First-principles data

- BiSO4F (C2/m): r²SCAN Bi phonon band center 99 1/cm, S phonon band center 678 1/cm, O phonon band center 479 1/cm, F phonon band center 262 1/cm
- Na2PdH4 (I4/mmm): r²SCAN Na phonon band center 151 1/cm, Pd phonon band center 118 1/cm, H phonon band center 1042 1/cm
- ZnNaHP2O7 (P-1): r²SCAN Na phonon band center 159 1/cm, Zn phonon band center 164 1/cm, H phonon band center 1472 1/cm, P phonon band center 639 1/cm, O phonon band center 520 1/cm
- Zn2GeSe4 (I-42m): r²SCAN Zn phonon band center 144 1/cm, Ge phonon band center 203 1/cm, Se phonon band center 152 1/cm
- RuB2-type OsB2: r²SCAN Os phonon band center 164 1/cm, B phonon band center 624 1/cm
- K2LiInAs2 (Cmce): r2SCAN+rVV10 K phonon band center 114 1/cm, Li phonon band center 286 1/cm, In phonon band center 120 1/cm, As phonon band center 133 1/cm
- L12 AlZr3: r²SCAN Zr phonon band center 144 1/cm, Al phonon band center 245 1/cm
- Y2Ni2In (Cmmm): r²SCAN Y phonon band center 131 1/cm, Ni phonon band center 147 1/cm, In phonon band center 97 1/cm
- TiHfCa2O6 (P2_1/c): r²SCAN Ca phonon band center 208 1/cm, Hf phonon band center 161 1/cm, Ti phonon band center 308 1/cm, O phonon band center 411 1/cm
- Sr2CaPtO6 (P21/c): r²SCAN centroid of the phonon DOS 301 1/cm, θ_D (from mean phonon frequency) 578 K, largest gap in the vibrational density of states (VDOS) 65 1/cm, phonon zero-point energy E_ZP 56.0 meV atom⁻¹, specific heat capacity at constant volume c_V (T = 298 K) 0.402 kJ/(kg K)
- CaZrB2O6 (R-3): r²SCAN Ca phonon band center 203 1/cm, Zr phonon band center 217 1/cm, B phonon band center 894 1/cm, O phonon band center 492 1/cm
- Zn4Er8Ba5O21 (I4/m): r²SCAN Ba phonon band center 106 1/cm, Er phonon band center 145 1/cm, Zn phonon band center 198 1/cm, O phonon band center 378 1/cm